Calculated properties

According to r²SCAN, tetragonal Ba2YCu3O6 has a unit cell volume (Z = 1) of 168.1 Å³. At the revTPSS level, Y2ZrAl6 (space group P6/mmm) shows a unit cell volume of 175.8 Å³ and a number of atoms in the cell of 9.